Calculated properties

Q: What does r2SCAN+U give for monoclinic Ge2 Np1 O8 Rb3 in C2/m, #12?
A: The mean Rb Bader volume is 25.3 Å³, the mean Np Bader volume is 15.3 Å³, the mean Ge Bader volume is 8.1 Å³ and the mean O Bader volume is 16.9 Å³.

Q: What does r2SCAN give for ScCuSn in P63mc?
A: The product of resistivity and electron mean free path along the least favourable axis is 109 ×10⁻¹⁶ Ω m².

Q: What does EV93 give for neutral V$_{P}$ in trigonal Ba1 Co2 O8 P2 in P$\bar{3}$, #147 (39-site supercell) (remark: doubtful)?
A: The net μ$_{spin}$ per cell is 16.92 μB and the maximum local spin moment is 2.934 μB.

Task: estimate the r2SCAN+rVV10 result for tetragonal Ag2 Mg1 Se4 Sn1 in I$\bar{4}$2m, #121.
Answer: electric field gradient (EFG) V$_{zz}$ at silver nuclei -3.61 ×10²¹ V/m², (V$_{xx}$ − V$_{yy}$)/V$_{zz}$ at the Ag site 0.00, electric field gradient (EFG) V$_{zz}$ at magnesium nuclei 0.51 ×10²¹ V/m², (V$_{xx}$ − V$_{yy}$)/V$_{zz}$ at the Mg site 0.00, Mg quadrupolar coupling constant C$_{Q}$ (absolute value) 2.47 MHz and highest zero-field quadrupole resonance frequency of the Mg nuclei 0.741 MHz

Q: What does r2SCAN+rVV10 give for the dilute limit of Ta doping in monoclinic Hf1 Te3 in P2$_{1}$/m, #11 (remark: it replaces Hf; with a chemical potential of -2.89 eV for the replaced atom)?
A: The solution energy E$_{sol}$ (elemental solute reference) is -1.31 eV.

Q: What does HISS give for the (001) surface of tetragonal Al1 P1 in P4$_{2}$/mnm, #136 (t$_{film}$ = 3.9 Å)?
A: The surface electron affinity (EA) is 3.28 eV.

Q: What does r2SCAN+U give for monoclinic Ni1 O5 Pd2 in C2/m, #12?
A: The largest site-resolved magnetic moment is 1.68 μB, the J$_{s}$ is 0.00 T and the energy of the lowest non-ferromagnetic order relative to the ferromagnetic state is -20 meV per magnetic atom.

Task: estimate the r2SCAN+rVV10 with HSE06 band edges result for N on S's site in Ag2HgSnTe2S2 in C2 (in the growth that favours it most).
Answer: charge-state 0 formation energy (E$_{F}$ at the VB maximum) 3.58 eV and charge-state -1 formation energy (E$_{F}$ at the VB maximum) 3.70 eV

Q: What does r2SCAN+D3(BJ) give for monoclinic La2 O7 Si2 in P2$_{1}$, #4?
A: The static dielectric constant is 35.4.

Q: What does HSE06 + SOC give for trigonal Ge1 Hg1 Se1 in P3m1, #156?
A: The thermopower of the undoped material at 300 K assuming DOS-proportional scattering is -76 μV/K, the thermopower of the undoped material at 600 K assuming DOS-proportional scattering is -57 μV/K and the thermopower of the undoped material at 900 K assuming DOS-proportional scattering is -50 μV/K.

Task: estimate the r2SCAN+rVV10 result for monoclinic Bi2 La6 Sb3 Te1 in C2/m, #12.
Answer: intraband plasma frequency 2.60 eV, root mean square (RMS) electron velocity on the Fermi surface 6.28 ×10⁵ m/s, ρ·λ 47.3 ×10⁻¹⁶ Ω m², minimum plasma frequency 2.27 eV, ħω_p (max) 2.81 eV and electrical resistivity times electron mean free path (ρ·λ) for transport along the best axis 41.4 ×10⁻¹⁶ Ω m²

Q: What does r2SCAN give for a neutral N vacancy in wurtzite AlN in P63mc (N-rich)?
A: The formation energy E$_{f}$ is 6.65 eV.

Task: estimate the r2SCAN+rVV10 result for the (001) surface of monoclinic La6 P2 Se3 Si1 in C2/m, #12 (terminated by a half layer of Si, with La beneath).
Answer: Si surface-atom displacement along the outward normal, referenced to the slab center -0.16 Å

Q: What does HSE06 give for orthorhombic Pb1 Ra1 Se2 in Pmm2, #25?
A: The theoretical band gap is 1.63 eV.

Task: estimate the r2SCAN result for tetragonal As1 F1 La1 Rh1 in P4/nmm, #129.
Answer: As 4s orbital occupancy per atom 1.5, As 4s-band center vs. E$_{F}$ (occupied states) -12.02 eV, As 4p orbital occupancy per atom 3.5, As 4p-band center vs. E$_{F}$ (occupied states) -4.18 eV, F 2p orbital occupancy per atom 5.5 and F 2p-band center vs. E$_{F}$ (occupied states) -7.41 eV

Task: estimate the r2SCAN+U result for monoclinic Fe1 Li4 O6 Sn1 in C2, #5.
Answer: conduction-band effective mass 4.30 m0